Computed values

According to r²SCAN, PtCu3 (space group Cmmm, No. 65) has an EPC constant λ of 0.119 and an electronic mean free path at T = 300 K of 32.86 nm.

According to HSE06 with spin–orbit coupling, electron carriers in YAg3S3 (space group R-3, No. 148) has a maximum S²σ/τ at 300 K of 10 ×10¹⁰ W/(m K² s), a maximum S²σ/τ at 600 K of 22 ×10¹⁰ W/(m K² s) and a maximum S²σ/τ at 900 K of 31 ×10¹⁰ W/(m K² s).

According to r2SCAN+U and HSE06, Na3Fe5O9 (space group C2/c) has an ε(0) of 9.9.

At the r2SCAN+U level, TbCrTeO6 (space group P-31c) (at 300 K) shows a median free path ℓ of the phonons that carry heat of 47 nm, a median phonon group velocity (heat-carrying modes) of 2.9 km s⁻¹ and a median phonon lifetime (heat-carrying modes) of 15 ps.

At the r²SCAN level, BaInAl (space group Pnma, No. 62) shows an absorptive part of the interband relative permittivity at 3 eV of 17 and an absorptive part of the interband relative permittivity at 5 eV of 3.7.

According to r²SCAN, KNa4Ag3F12 (space group Im-3) has an elastic constant C11 of 69.6 GPa, an elastic constant C12 of 31.8 GPa and an elastic constant C44 of 17.2 GPa.

At the r²SCAN level, calcium magnesium tungstate (space group P2_1/c, No. 14) (T = 600 K) shows a κL ∥ a (within one 100 nm grain) of 2.4 W m⁻¹ K⁻¹, a phonon thermal conductivity in the b direction inside one 100 nm grain of 2.2 W m⁻¹ K⁻¹ and a c-axis κph within one 100 nm crystallite of 2.5 W m⁻¹ K⁻¹.

According to r²SCAN, ScRu2Si2 (space group Pbcm, No. 57) has a scandium 3d density of states at the Fermi energy per eV per scandium atom of 0.11, a ruthenium 4d density of states at the Fermi energy per eV per ruthenium atom of 0.16 and a silicon 3p density of states at the Fermi energy per eV per silicon atom of 0.045.

At the G0W0 from r2SCAN level, Sr4CaGe3 (space group I4/mcm, No. 140) shows a G0W0 quasiparticle lifetime of electrons 2 eV above the Fermi level of 10.9 fs, an inelastic mean free path (IMFP) of 2 eV electrons from G₀W₀ of 2.2 nm, an inelastic mean free path (IMFP) of 5 eV electrons from G₀W₀ of 0.4 nm, an inelastic lifetime τ of 2 eV holes in the G0W0 approximation of 2.9 fs and a hole λ_inel (2 eV, G₀W₀) of 0.8 nm.

At the r2SCAN+rVV10 level, hexagonal BeO(10-10) covered by cubic Nb3Ge(100) (remark: this method failed a lab check: work of separation) shows a W_sep of 1.07 J/m2.

At the r2SCAN+rVV10 with HSE06 band edges level, N_O in Rb5LiO2Te (space group P4/mmm, No. 123) (under the most favorable growth conditions for the defect) shows an energy of formation for net charge +1 with the electron chemical potential at the VBM of 2.12 eV, an energy of formation for net charge 0 with the electron chemical potential at the VBM of 2.81 eV and an energy of formation for net charge -1 with the electron chemical potential at the VBM of 5.01 eV.

In the lab, YScO3 (amorphous) shows a band gap of 6.0 eV (film). At the HSE level, yttrium orthoscandate (space group Ibca, No. 73) shows a calculated direct band gap of 5.64 eV and a calculated fundamental gap including spin–orbit effects of 5.61 eV.

According to r2SCAN with HSE06 band edges, Dy_Sr in SrCuSbOSe2 (space group P2_1/m, No. 11) (under the most favorable growth conditions for the defect) has an energy of formation for net charge +1 with the electron chemical potential at the VBM of 0.38 eV, an energy of formation for net charge 0 with the electron chemical potential at the VBM of 1.97 eV and an energy of formation for net charge -1 with the electron chemical potential at the VBM of 3.07 eV.

According to r2SCAN with HSE06 band edges, N_O in Sr2CuO2Br (space group R-3m, No. 166) has a spectral width of the emission at T = 300 K (h⁺ capture, initial q = -1) of 0.43 eV.

According to r2SCAN shifted to the HSE06 gap, LiSrLaS3 (space group Pnma, No. 62) has a long-wavelength refractive index of 2.30, a clamped-ion dielectric permittivity ε(∞) of 5.30, an optical constant n at 589 nm of 2.42, a long-wavelength birefringence of 0.034, a birefringence Δn at 589 nm of 0.049 and an Abbe no. of 14.

According to r²SCAN, the 6H-SiC(0001)/MoP interface has an interface energy E_int of 1.30 J/m2.

In experiments on MgF2 (P42/mnm), the bulk modulus is 101.32 GPa (tetragonal). At the revPBE+D3 level, sellaite (magnesium difluoride) shows an incompressibility of 93 GPa.

According to r²SCAN, SrCaMnS3 (space group Pnma, No. 62) has a shortest Mn–S distance of 2.38 angstrom, a shortest Ca–S distance of 2.80 angstrom and a shortest Sr–S distance of 3.01 angstrom.

At the r²SCAN level, ScNiAl2 (space group Cmcm, No. 63) shows a median phonon energy weighted by contribution to the resistivity at 77 K of 20 meV.

At the r²SCAN level, ScRuSi (space group P-62m, No. 189) shows an electronic DOS in a window of about ±0.2 eV centered on the Fermi energy of 0.219 states/eV per atom.

At the r²SCAN level, TiV3Pd12 (space group P4/mmm, No. 123) shows a titanium 3d occupation number per atom of 2.6, a band center ε_3d − EF of occupied Ti states of -2.73 eV, a vanadium 3d occupation number per atom of 3.6, a band center ε_3d − EF of occupied V states of -1.93 eV, a palladium 4d occupation number per atom of 9.3 and a band center ε_4d − EF of occupied Pd states of -3.17 eV.

According to r²SCAN, Ti2VRh9 (space group P4/mmm) has an optical reflectivity R at 450 nm of 72 %, an optical reflectivity R at 550 nm of 69 %, an optical reflectivity R at 633 nm of 67 % and an optical reflectivity R at 650 nm of 67 %.

At the PBEsol with spin–orbit coupling level, B2 IrAl (space group Pm-3m, No. 221) shows a relative increase in electrical resistivity with temperature at 300 K of 0.38 % per K, an electrical resistivity at 77 K of 0.70 uOhm cm, a lowest 8 nm nanowire resistivity among the three axes at 300 K of 43 uOhm cm, an electronic mean free path λ at T = 300 K weighted by contribution to the current of 86 nm, a Drude momentum relaxation time at 300 K of 67 fs and an electronic heat conductivity λe at 300 K by the Wiedemann–Franz–Lorenz law of 160 W m⁻¹ K⁻¹.

At the r²SCAN level, AgScSnSe3 (space group Cmcm, No. 63) shows an electric field gradient Vzz at Sn of -11.6 ×10²¹ V/m² and a η of the EFG at Sn of 0.82.

At the HSE level, KTiS2 (space group R-3m, No. 166) shows a calculated direct band gap of 2.10 eV, a crystallographic density Dx of 2.90 g cm⁻³ and a decomposition energy (negative if stable) of -7 meV per atom.

According to r2SCAN+rVV10, Sb2Po2Te (space group R-3m, No. 166) has a formation enthalpy of -0.09 eV atom⁻¹.

According to r²SCAN, TlEu(CO3)2 (space group C2/c, No. 15) has a thallium 6s occupation number per atom of 1.9, a centroid of the occupied Tl 6s PDOS (E_VBM = 0) of -2.49 eV, a thallium 6p occupation number per atom of 0.4, a centroid of the occupied Tl 6p PDOS (E_VBM = 0) of -3.39 eV, a europium 5d occupation number per atom of 1.1 and a centroid of the occupied Eu 5d PDOS (E_VBM = 0) of -4.40 eV.

According to PET-OMat-S+D3(BJ) (machine-learned potential), Mg7S2Se2Te3 (space group R3m) has a formation enthalpy of -1.08 eV atom⁻¹.

According to r²SCAN, Ti3CoAu (space group Cmcm, No. 63) has a magnetic moment per atom of 0.26 μB/atom.

According to r²SCAN, Ba2Al2O5 (space group Imma) has a barium 5p occupation number per atom of 5.8, a centroid of the occupied Ba 5p PDOS (E_VBM = 0) of -10.23 eV, an aluminum 3p occupation number per atom of 0.8, a centroid of the occupied Al 3p PDOS (E_VBM = 0) of -3.60 eV, an oxygen 2p occupation number per atom of 5.3 and a centroid of the occupied O 2p PDOS (E_VBM = 0) of -2.05 eV.

According to r²SCAN, Ca6InGa (space group I4/mmm) has an absorption cross section per particle volume (C_abs/V) for a small sphere immersed in water, 400 to 700 nm of 52 μm²/μm³ and an absorption cross section per particle volume (C_abs/V) for a small sphere immersed in water, 700 to 1350 nm of 4.9 μm²/μm³.

According to HSE, Zn2VO4(OH) (space group Pnma, No. 62) has a calculated energy band gap of 4.36 eV.